Calculated properties

We ran GGA-PBEsol on YbFeIn5 (space group P4/mmm, No. 123) (remark: not the ground state) and found that its volume of the conventional unit cell is 152.3 Å³ and its number of formula units Z is 1.
We ran r²SCAN+rVV10 on Cs2Pt3Ge2Si2 (space group I222) and found that its unit cell volume (Z = 4) is 942.1 Å³.
We ran r²SCAN on CdS (space group P63mc, No. 186) and found that its unit cell volume (16 atoms) is 406.3 Å³.
When Ag2GeTe2S (space group Cmc21) is calculated with LDA, the unit cell volume (Z = 4) is 634.7 Å³.
When SrS2 (space group C2/c) is calculated with MACE-MPA-0 (machine-learned potential), the cell volume (Z = 4) is 315.0 Å³.
We ran GGA-PBEsol on CoWP2 (space group P63/mmc, No. 194) and found that its unit cell volume (8 atoms) is 102.9 Å³ and its volume per atom is 12.86 Å³.
We ran r²SCAN on Ni5B2 (space group C2/c) and found that its volume of the conventional unit cell is 253.4 Å³ and its number of atoms in the cell is 28.
We ran r²SCAN on Na2SnZrSe3S (space group Pm, No. 6) and found that its volume of the conventional unit cell is 193.7 Å³ and its number of formula units Z is 1.
We ran r²SCAN on Hf2NbFe (space group R-3m, No. 166) and found that its unit cell volume (hexagonal axes) is 1334 Å³, its number of formula units Z is 18 and its volume per atom is 18.53 Å³.
We ran HSE on AlSn2TaO6 (space group R3m, No. 160) and found that its unit cell volume (hexagonal axes, 30 atoms) is 366.0 Å³.
When baddeleyite-type HfO2 is calculated with vdW-DF3-opt2, the unit cell volume is 138.2 Å³, the number of formula units Z is 4 and the volume per atom is 11.52 Å³.
When BaO2 (space group Cmcm, No. 63) is calculated with HSE (remark: doubtful: it relaxed to a cell whose proportions differ from the given one's by over 8%), the unit cell volume (12 atoms) is 249.9 Å³.
We ran GFN1-xTB (tight binding) on CSi11 (space group P3m1, No. 156) and found that its unit cell volume (Z = 1) is 241.6 Å³.
When LiSrP (space group P63/mmc, No. 194) is calculated with GGA-PBE, the unit-cell volume (6 atoms) is 133.7 Å³ and the volume per atom is 22.29 Å³.
We ran MACE-MPA-0+D3(BJ) (machine-learned potential) on HgAl2SiO6 (space group P-3m1) and found that its cell volume is 110.4 Å³ and its number of formula units Z is 1.
We ran r²SCAN+rVV10 on MnScSb2O6 (space group P1) and found that its unit-cell volume is 153.9 Å³ and its number of formula units Z is 1.
When Cs4Bi3Cl3 (space group Cm, No. 8) is calculated with r²SCAN, the volume of the unit cell is 991.7 Å³, the number of formula units Z is 2 and the volume per atom is 49.59 Å³.
We ran GGA-PBEsol on Ti4MoCo (space group Cmmm) and found that its unit cell volume (Z = 2) is 176.8 Å³.
When RhAsS (space group P213, No. 198) is calculated with LDA, the cell volume V is 188.1 Å³, the number of formula units Z is 4 and the volume per atom is 15.67 Å³.
We ran GGA-PBEsol on SrHfF6 (space group Fm-3m, No. 225) and found that its cell volume is 683.3 Å³ and its number of atoms in the cell is 32.
When NiLi8 (space group I4/mmm, No. 139) is calculated with r²SCAN (remark: doubtful), the cell volume V is 305.4 Å³, the number of formula units Z is 2 and the volume per atom is 16.96 Å³.
When LiBa2NiN2 (space group Pmmm, No. 47) is calculated with r²SCAN, the unit cell volume is 118.0 Å³ and the number of atoms in the cell is 6.
We ran r²SCAN on Sr2CoGaAsO3 (space group P4/nmm, No. 129) and found that its cell volume V (16 atoms) is 238.6 Å³.
We ran GGA-PBE on Ti2AlB6 (space group P6/mmm, No. 191) and found that its unit cell volume (Z = 1) is 76.50 Å³.